Ca4InGe (space group C2/c)
functional: r2SCAN
ε_1 at 633 nm: -5.8
imaginary part of the dielectric function at 633 nm: 14

LaZnPO (space group P4/nmm)
functional: HSE06 + SOC
intrinsic a-axis conductivity normalised by the relaxation time τ at 900 K: 0.0017 ×10¹⁸ per Ω m s
ratio of c-axis electrical conductivity to relaxation time at 900 K without doping: 0.00027 ×10¹⁸ per Ω m s

Ti3SiO (space group Cmcm)
functional: r2SCAN
C11: 229 GPa
C12: 154 GPa
C13: 130 GPa
C22: 252 GPa
C23: 113 GPa
C33: 384 GPa

La6RhCl11 (space group C2/m)
functional: r²SCAN+rVV10
volume: 27.8 A^3/atom

Nb3AlN2 (space group P63/mmc)
functional: HSEsol
C33: 382.9 GPa
C44: 149.1 GPa
Poisson's ratio (Voigt–Reuss–Hill average): 0.296
longitudinal sound velocity v_l (polycrystalline): 7.315 km/s
shear sound speed (polycrystalline): 3.939 km/s
elastic-constant Debye temperature T_D: 560.8 K

BiFeO3 (space group R-3c)
functional: r²SCAN+U shifted to the HSE06 gap
calculated absorption onset energy minus bandgap: 0.11 eV
photon energy hν at the 10 per micron onset of direct absorption: 3.31 eV
optical absorption coefficient for vertical transitions at a wavelength of 589 nm: 0.00 per μm
ideal solar conversion efficiency of a 0.5 micron thick PV cell without phonon-assisted absorption: 7.4 %

cubic SrF2(110) on top of trigonal BeF2(10-11)
functional: r²SCAN+rVV10 with HSE06 band edges
valence band lineup (SrF2 measured from BeF2): 2.73 eV
conduction band lineup (SrF2 measured from BeF2): 0.734 eV

Cmcm ZrGe2(001) on Cm B4C(010)
functional: r²SCAN+rVV10
remark: this method failed a lab check: work of separation
ideal work of separation: 2.85 J/m2

PrGaO3 (space group Pnma)
functional: r2SCAN
incompressibility: 183 GPa

BaCuHgF6 (space group C2)
functional: r²SCAN+U
first-neighbor distance r(Cu–F): 1.89 angstrom
first-neighbor distance r(Hg–F): 2.19 angstrom
first-neighbor distance r(Ba–F): 2.57 angstrom

orthorhombic GeSe(100) covered by α-Ga(100)
functional: r²SCAN+rVV10
remark: this method failed a lab check: work of separation
ideal work of separation: 0.553 J/m2

YMgIn (space group P-62m), (11-21) surface plane, terminated by 2 In over 2 Y
functional: r2SCAN
work function: 3.96 eV

Mg3O2S (space group C2/m)
functional: r²SCAN+rVV10
calculated E_g: 3.59 eV

LaGe2 (space group R-3m)
functional: rev-vdW-DF2
calculated E_g: 0.00 eV
measured: LaGe2 (phase not stated): band gap = 0 eV (a metal, no gap)

La4RuNi3 (space group Pmm2), on the lattice of La4RuAu3
functional: HSEsol
DOS within ~0.2 eV of E_F: 0.627 states/eV per atom

Ca2FeNi3As4 (space group P-4m2)
functional: r2SCAN
shear modulus G: 42.4 GPa
elastic modulus (E): 112 GPa
Poisson's ratio ν: 0.32
D_calc: 6.16 g/cm^3
B: 102 GPa
universal anisotropy: 0.15

ZnSnSbAs (space group Cc), Pr_{Zn} defect
functional: r²SCAN+rVV10 with HSE06 band edges
remark: 4f levels left out
transition level ε(+/0) measured from the VBM: 0.51 eV
transition level ε(+/0) measured down from the CBM: 0.00 eV

SrC2-II (space group C2/c)
functional: r2SCAN
C46: 19.5 GPa

CoN (space group Fm-3m)
functional: PBEsol+DMFT
largest long-lived d-shell local moment in the paramagnetic state: 0.305 μ_B
max. instantaneous d moment: 1.387 μ_B
ratio of the quasiparticle effective mass to the band mass: 1.456

Mg3Ru3Ge2Si (space group P-62m)
functional: r2SCAN
D(E_F): 0.40 per eV per atom

YGaF6 (space group Fm-3m)
functional: r2SCAN
volume: 16.7 A^3/atom

monoclinic ZrO2 (space group P21/c), (Ge_{Zr}–Sr_{Zr}) defect complex
functional: r2SCAN
remark: the host may rearrange around Ge_Zr–Sr_Zr(0)
transition level ε(0/2-) measured from the VBM: 0.80 eV

KH2Cl3 (space group C2/c)
functional: r2SCAN
convex hull distance ΔE_hull: 11 meV/atom
atomisation energy per atom: 2.72 eV per atom
D_calc: 1.82 g/cm^3

Na2Mn(CO3)2 (space group R-3)
functional: r²SCAN+U
convex hull distance ΔE_hull: 0.0 meV/atom
D_calc: 3.05 g/cm^3